## HfCoAs (Pnma)
HSE06 + SOC results
conductivity-to-relaxation-time ratio (undoped, c direction, 300 K): 8.5 ×10¹⁸ per Ω m s
conductivity-to-relaxation-time ratio (undoped, c direction, 600 K): 15 ×10¹⁸ per Ω m s
conductivity-to-relaxation-time ratio (undoped, c direction, 900 K): 23 ×10¹⁸ per Ω m s

## ordered In₀.₅Ga₀.₅Sb₀.₂₅As₀.₇₅ (P3m1)
DFT-PBEsol results
remark: without LO-TO splitting
top zone-centre optical mode: 252 1/cm

## LiNa₂B₅P₂O₁₄ (P2₁/m)
DFT-r2SCAN results
B 2p PDOS per atom integrated over occupied states: 1.1
mean energy of the filled boron 2p states measured from the valence band edge: -5.57 eV
P 3p PDOS per atom integrated over occupied states: 1.1
mean energy of the filled phosphorus 3p states measured from the valence band edge: -5.46 eV
O 2p PDOS per atom integrated over occupied states: 5.0
mean energy of the filled oxygen 2p states measured from the valence band edge: -3.09 eV

## Ga₂Tb₄O₉(1 0 1̄) slab (P2₁/c)
DFT-r2SCAN results
surface energy per unit area: 1.09 J m-2

## MoCu₂Se₄ (P4̄2m), atomically thin sheet, 2 monolayers
DFT (LDA) results
cleavage energy: 0.32 J m-2

## Rh₂DySi₂ (I4/mmm)
DFT-r2SCAN results
relative increase in electrical resistivity with temperature at room temperature: 0.39 % per K
electrical resistivity at 77 K: 2.4 μΩ cm
resistivity of a 8 nm nanowire along the most favorable of the three axes at room temperature: 22 μΩ cm
300 K current-weighted mean free path of conduction electrons: 9.6 nm
Drude lifetime τD at room temperature: 14 fs
carrier thermal conductivity at room temperature according to the Wiedemann–Franz law: 40 W m-1 K-1

## MgC₂₀N₂F₂₈ (P1̄)
r²SCAN+rVV10 results
m* of holes at 20° from the c-axis: 35 m0

## TaTe₂ (C2/m)
r²SCAN+rVV10 results
stiffness matrix element C44: 5.9 GPa
stiffness matrix element C55: 7.6 GPa
stiffness matrix element C66: 54.0 GPa
stiffness matrix element C15: 0.0 GPa
stiffness matrix element C25: 2.3 GPa
stiffness matrix element C35: -0.5 GPa

## Al₂MgLa₂ (Cmmm)
DFT-r2SCAN results
density of states at the Fermi level: 1.09 per eV per atom

## Si (100)/V₃Pd interface
r²SCAN with HSE06 band edges results
remark: this method failed its lab check
n-type SBH: 0.53 eV
p-type SBH: 0.59 eV

## Zn₂Pd₉W (P4/mmm)
DFT-r2SCAN results
average W Bader charge: 1.20 e
average Pd Bader charge: -0.25 e
average Zn Bader charge: 0.54 e

## TiLaSe₃ (Pnma)
DFT-r2SCAN results
average volume per atom: 23.6 Å³ per atom

## BeCaO₂ (P3₁21)
G0W0@r²SCAN, before the exciton results
computed Eg (G0W0, no excitonic correction): 7.92 eV

## AlN, B_Al-Nᵢ
DFT-r2SCAN results
remark: the host may rearrange around B_Al–N_i(-3); B_Al–N_i(-3) may not be converged
binding energy Eb for (B_Al-Nᵢ)³⁻ from B_Al⁰ + Nᵢ³⁻ (positive = bound): 1.57 eV

## Sn₄In₂NiSc₂ (Cmmm)
DFT-r2SCAN results
Drude plasma frequency: 4.63 eV
RMS Fermi velocity: 6.36 ×10⁵ m/s
resistivity–mean free path product (ρλ): 16.0 ×10⁻¹⁶ Ω m²
smallest principal plasma frequency: 3.17 eV
plasma frequency along the direction where it is highest: 5.87 eV
best-axis ρλ: 10.4 ×10⁻¹⁶ Ω m²

## Zn₂PdLa₃ (P4/mmm)
DFT-r2SCAN results
Drude plasma frequency: 3.80 eV
RMS Fermi velocity: 4.36 ×10⁵ m/s
resistivity–mean free path product (ρλ): 16.2 ×10⁻¹⁶ Ω m²
smallest principal plasma frequency: 2.77 eV
plasma frequency along the direction where it is highest: 4.22 eV
best-axis ρλ: 13.6 ×10⁻¹⁶ Ω m²